DFT results

Compound & Space group & Functional & Result \\
\hline
barium palladium thorium oxide (Ba2PdThO6) & Fm-3m, No. 225 & r2SCAN meta-GGA & electron density of states mass 4.5 m_e; effective density of conduction states at 300 K 2.4e+20 per cm³; distance to the next conduction band 0.00 eV; hole mass 3.0 m_e; hole density of states mass 11 m_e; effective density of valence states at 300 K 9.4e+20 per cm³ \\
rubidium potassium rhenium oxide (Rb2KReO4) & I-4, No. 82 & r2SCAN meta-GGA & electron density of states mass 4.5 m_e; effective density of conduction states at 300 K 2.4e+20 per cm³; distance to the next conduction band 0.14 eV; hole mass 6.9 m_e; hole density of states mass 13 m_e; effective density of valence states at 300 K 1.2e+21 per cm³ \\
CsMnGa2(PO4)3·2H2O & C2/c, No. 15 & r2SCAN+U & electron density of states mass 0.30 m_e; effective density of conduction states at 300 K 4.1e+18 per cm³; distance to the next conduction band of its spin 1.32 eV; distance to the conduction bottom of the other spin 0.10 eV; hole mass 33 m_e; hole density of states mass 12 m_e \\
SrCaPCl & P3m1, No. 156 & r2SCAN+rVV10 & electron density of states mass 1.7 m_e; effective density of conduction states at 300 K 5.5e+19 per cm³; distance to the next conduction band 1.21 eV; hole mass 5.0 m_e; hole density of states mass 11 m_e; effective density of valence states at 300 K 8.9e+20 per cm³ \\
lead plutonium ruthenium oxide (PbPuRuO6) & P-31c, No. 163 & r2SCAN meta-GGA & electron density of states mass 26 m_e; effective density of conduction states at 300 K 3.3e+21 per cm³; distance to the next conduction band of its spin 0.00 eV; hole mass 4.1 m_e; hole density of states mass 5.3 m_e; effective density of valence states at 300 K 3e+20 per cm³ \\
potassium nickel rhodium selenide (K2NiRh2Se6) & C2/m, No. 12 & r2SCAN meta-GGA & electron density of states mass 1.8 m_e; effective density of conduction states at 300 K 6e+19 per cm³; distance to the next conduction band 0.18 eV; hole mass 3.9 m_e; hole density of states mass 8.8 m_e; effective density of valence states at 300 K 6.5e+20 per cm³ \\
magnesium cobalt fluoride (MgCo2F6) & R3, No. 146 & r2SCAN+U & electron density of states mass 42 m_e; effective density of conduction states at 300 K 6.9e+21 per cm³; distance to the next conduction band of its spin 0.46 eV; hole mass 47 m_e; hole density of states mass 29 m_e; effective density of valence states at 300 K 3.9e+21 per cm³ \\
yttrium manganese protactinium oxide (YMnPaO6) & P312, No. 149 & r2SCAN+U & electron density of states mass 13 m_e; effective density of conduction states at 300 K 1.2e+21 per cm³; distance to the next conduction band of its spin 0.00 eV; hole mass 1.4 m_e; hole density of states mass 1.3 m_e; effective density of valence states at 300 K 3.8e+19 per cm³ \\
barium indium tungsten oxide (Ba2InWO6) & I4/mmm, No. 139 & r2SCAN+U & electron density of states mass 3.7 m_e; effective density of conduction states at 300 K 1.8e+20 per cm³; distance to the next conduction band of its spin 0.15 eV; hole mass 5.8 m_e; hole density of states mass 5.8 m_e; effective density of valence states at 300 K 3.5e+20 per cm³ \\
thallium indium bromide (TlIn3Br8) & C2/m, No. 12 & r2SCAN+rVV10 & electron density of states mass 1.8 m_e; effective density of conduction states at 300 K 6e+19 per cm³; distance to the next conduction band 0.17 eV; hole mass 4.3 m_e; hole density of states mass 8.9 m_e; effective density of valence states at 300 K 6.6e+20 per cm³ \\
potassium terbium dysprosium oxide (K3Tb2DyO6) & C2/m, No. 12 & r2SCAN meta-GGA & electron density of states mass 1.5 m_e; effective density of conduction states at 300 K 4.6e+19 per cm³; distance to the next conduction band 0.74 eV; hole mass 2.2 m_e; hole density of states mass 4.2 m_e; effective density of valence states at 300 K 2.1e+20 per cm³ \\
lithium silver plutonium sulfide (Li3AgPu2S6) & C2/m, No. 12 & r2SCAN meta-GGA & electron density of states mass 8.7 m_e; effective density of conduction states at 300 K 6.5e+20 per cm³; distance to the next conduction band of its spin 0.00 eV; distance to the conduction bottom of the other spin 1.37 eV; hole mass 1.2 m_e; hole density of states mass 1.3 m_e \\
ZrI2Cl & Amm2, No. 38 & r2SCAN+rVV10 & electron density of states mass 2.7 m_e; effective density of conduction states at 300 K 1.1e+20 per cm³; distance to the next conduction band 0.21 eV; hole mass 0.32 m_e; hole density of states mass 2.3 m_e; effective density of valence states at 300 K 8.8e+19 per cm³ \\
Ca3TeO6 & R-3, No. 148 & r2SCAN meta-GGA & electron density of states mass 0.55 m_e; effective density of conduction states at 300 K 1e+19 per cm³; distance to the next conduction band 1.72 eV; hole mass 2.9 m_e; hole density of states mass 6.0 m_e; effective density of valence states at 300 K 3.6e+20 per cm³ \\
CaGeF6 & R-3 & r2SCAN meta-GGA & electron density of states mass 0.68 m_e; effective density of conduction states at 300 K 1.4e+19 per cm³; distance to the next conduction band 2.94 eV; hole mass 39 m_e; hole density of states mass 44 m_e; effective density of valence states at 300 K 7.4e+21 per cm³ \\
Ag2SiS3 & C2/c, No. 15 & r2SCAN meta-GGA & electron density of states mass 0.24 m_e; effective density of conduction states at 300 K 2.9e+18 per cm³; distance to the next conduction band 0.76 eV; hole mass 1.3 m_e; hole density of states mass 2.2 m_e; effective density of valence states at 300 K 8e+19 per cm³ \\